Calculated properties

## WMnMgBr$_7$ (P2, #3)
r2SCAN+U+rVV10 results
volumetric mass density: 4.31 g/cm^3

## ULuBa$_2$O$_6$ (Fm-3m, #225)
GGA-PBE results
volumetric mass density: 7.84 g/cm^3
energy relative to competing phases: -57 meV atom⁻¹
cohesive energy: 6.53 eV atom⁻¹

## sulvanite-type copper tantalum telluride
r2SCAN+D3 results
volumetric mass density: 7.15 g/cm^3
energy relative to competing phases: -71 meV atom⁻¹

## Mn$_3$Cu$_3$O$_8$ (Imm2, #44)
r2SCAN+U results
volumetric mass density: 5.52 g/cm^3
energy relative to competing phases: 30 meV atom⁻¹
Fermi-level density of states: 0.29 per eV per atom

## NaCsSe (P4/nmm, #129)
r2SCAN+rVV10 results
volumetric mass density: 3.96 g/cm^3
energy relative to competing phases: -53 meV atom⁻¹
cohesive energy: 2.88 eV atom⁻¹

## CuLuSrTe$_3$ (Cmcm, #63)
r2SCAN+rVV10 results
volumetric mass density: 6.87 g/cm^3
energy relative to competing phases: -11 meV atom⁻¹
cohesive energy: 4.39 eV atom⁻¹

## alpha-cobalt metavanadate (C2/m, #12)
r2SCAN+U results
volumetric mass density: 4.24 g/cm^3
energy relative to competing phases: -17 meV atom⁻¹

## potassium manganese chloride (P6$_3$22, #182)
r2SCAN+U results
volumetric mass density: 2.21 g/cm^3
measured: KMnCl3 (tetragonal perovskite): density = 2.67 g/cm³ (flotation in toluene)

## RaBaI3 (Cmc21)
r2SCAN+rVV10 results
volumetric mass density: 5.32 g/cm^3
cohesive energy: 3.50 eV atom⁻¹

## CrCo$_2$Cl$_6$ (C2/m, #12)
r2SCAN+U+rVV10 results
volumetric mass density: 3.29 g/cm^3

## La$_2$C$_2$Cl (C2/m, #12)
r²SCAN results
volumetric mass density: 5.31 g/cm^3
cohesive energy: 6.02 eV atom⁻¹
Fermi-level density of states: 0.347 per eV per atom

## Hf2SeS (P-6m2)
r²SCAN results
volumetric mass density: 10.68 g/cm^3
energy relative to competing phases: 10 meV atom⁻¹
cohesive energy: 6.05 eV atom⁻¹
Fermi-level density of states: 0.06 per eV per atom

## BiSi2BO4(BO3)2 (C2)
r²SCAN results
volumetric mass density: 3.73 g/cm^3
energy relative to competing phases: 107 meV atom⁻¹
cohesive energy: 6.13 eV atom⁻¹

## Mn$_4$NI$_5$ (P31m, #157)
r2SCAN+U+rVV10 results
volumetric mass density: 4.73 g/cm^3
energy relative to competing phases: 77 meV atom⁻¹

## CdPbO$_3$ (R-3, #148)
r2SCAN+rVV10 results
volumetric mass density: 8.83 g/cm^3
energy relative to competing phases: -6 meV atom⁻¹
cohesive energy: 3.78 eV atom⁻¹

## BeScP (P4/nmm, #129)
r²SCAN results
volumetric mass density: 3.45 g/cm^3
cohesive energy: 4.52 eV atom⁻¹
Fermi-level density of states: 0.31 per eV per atom